First-principles data

Q: What does MACE-MPA-0 (machine-learned potential) give for BaCo2SbAsO8 in R3?
A: The conventional cell volume (hexagonal axes, 39 atoms) is 580.9 Å³ and the volume per atom is 14.90 Å³.

Q: What does mBEEF give for CaAlSiO4F in C2/c?
A: The conventional cell volume is 349.6 Å³ and the number of atoms in the cell is 32.

Q: What does GGA-PBEsol give for the yttrium chromium boride YCr2B6 in Immm?
A: The conventional cell volume (18 atoms) is 161.3 Å³.

Q: What does r²SCAN give for the vanadium ruthenium fluoride VRuF6 in R-3?
A: The conventional cell volume (hexagonal axes, 24 atoms) is 293.7 Å³ and the volume per atom is 12.24 Å³.

Q: What does GGA-PBEsol give for the scandium aluminum indium nitride Sc3Al2InN6 in Cm?
A: The conventional cell volume (Z = 2) is 253.7 Å³.

Q: What does PET-OMAD-S (machine-learned potential) give for Hg3ZnSTe3 in R3m?
A: The conventional cell volume (hexagonal axes) is 728.2 Å³, the number of atoms in the cell is 24 and the volume per atom is 30.34 Å³.

Task: estimate the r²SCAN result for Sr7Cu44As23 in Fm-3m.
Answer: conventional cell volume 4626 Å³ and number of atoms in the cell 296

Q: What does r²SCAN give for CsRuO4(O2)Cl in P2_1?
A: The conventional cell volume is 1429 Å³, the number of formula units Z is 8 and the volume per atom is 19.85 Å³.

Q: What does PBE+U give for the sodium calcium vanadium fluoride Na2CaVF7 in Imma?
A: The conventional cell volume (Z = 4) is 667.9 Å³ and the volume per atom is 15.18 Å³.

Task: estimate the GGA-PBEsol result for Ti3Mo2Pt intermetallic in P4/mmm.
Answer: conventional cell volume 91.72 Å³, number of atoms in the cell 6 and volume per atom 15.29 Å³

Task: estimate the r2SCAN+D3(BJ) result for TaAgAl intermetallic in I4mm.
Answer: conventional cell volume 97.92 Å³ and number of formula units Z 2

Task: estimate the r²SCAN result for cubic perovskite barium metasilicate.
Answer: conventional cell volume (Z = 1) 54.50 Å³

Q: What does PET-OMat-S (machine-learned potential) give for Ge3Si3N8 in Imm2?
A: The conventional cell volume is 260.3 Å³ and the number of formula units Z is 2.

Task: estimate the GGA-PBEsol result for HgTe (mercury telluride) in P6_3/mmc.
Answer: conventional cell volume 110.3 Å³, number of atoms in the cell 4 and volume per atom 27.59 Å³

Task: estimate the r²SCAN result for AuGe2Te3 in P-3m1.
Answer: conventional cell volume 151.5 Å³ and number of atoms in the cell 6

Q: What does r2SCAN+rVV10 give for Zn3BePoTe3 in R3m?
A: The conventional cell volume (hexagonal axes) is 657.8 Å³, the number of formula units Z is 3 and the volume per atom is 27.41 Å³.

Task: estimate the BEEF-vdW result for LiClO4 (lithium perchlorate) in Pnma.
Answer: conventional cell volume (Z = 4) 307.2 Å³

Q: What does r2SCAN+U give for the magnesium vanadium oxide Mg4V3O7 in I4/mmm?
A: The conventional cell volume (28 atoms) is 271.6 Å³.

Task: estimate the r²SCAN result for KAu(IO3)4 in C2.
Answer: conventional cell volume (36 atoms) 585.4 Å³

Q: What does DFT-LDA give for Sn2Se3 (tin sesquiselenide) in C2/m?
A: The conventional cell volume (10 atoms) is 245.0 Å³.

Q: What does r2SCAN+rVV10 give for Hg2SeS in R3m?
A: The conventional cell volume (hexagonal axes) is 327.1 Å³, the number of formula units Z is 3 and the volume per atom is 27.26 Å³.

Q: What does revTPSS give for zinc blende copper iodide?
A: The conventional cell volume is 215.5 Å³, the number of formula units Z is 4 and the volume per atom is 26.94 Å³.

Task: estimate the GGA-PBEsol result for HfZrGe2O8 in I-4.
Answer: conventional cell volume 249.0 Å³ and number of atoms in the cell 24

Q: What does r²SCAN give for the titanium tantalum carbide TiTa4C4 in I4/m?
A: The conventional cell volume (Z = 2) is 217.5 Å³ and the volume per atom is 12.08 Å³.

Q: What does SevenNet-0 (machine-learned potential) give for TiSn2SiO8 in P3m1?
A: The conventional cell volume is 299.2 Å³, the number of formula units Z is 1 and the volume per atom is 24.93 Å³.

Q: What does r²SCAN give for KEuPSe4 in P2_1/m?
A: The conventional cell volume is 413.6 Å³ and the number of formula units Z is 2.

Task: estimate the r²SCAN result for the cobalt gold oxide CoAuO2 in R-3m.
Answer: conventional cell volume (hexagonal axes) 131.4 Å³ and number of atoms in the cell 12

Q: What does WC give for SrCaCu2Ga2 intermetallic in P-3m1?
A: The conventional cell volume is 127.5 Å³ and the number of atoms in the cell is 6.

Task: estimate the optPBE-vdW result for BaCuGa3 intermetallic in I4mm.
Answer: conventional cell volume 222.7 Å³, number of atoms in the cell 10 and volume per atom 22.27 Å³

Task: estimate the SevenNet-l3i5 (machine-learned potential) result for the barium titanium lead oxide Ba2TiPbO6 in Fm-3m.
Answer: conventional cell volume 589.5 Å³ and number of formula units Z 4

Task: estimate the GGA-PBEsol result for VO2 (vanadium dioxide) in P-1.
Answer: conventional cell volume (Z = 4) 136.8 Å³

Q: What does PET-MAD-S 1.6 (machine-learned potential) give for SrCaMg2Ag4 intermetallic in Pmm2?
A: The conventional cell volume is 197.1 Å³ and the number of atoms in the cell is 8.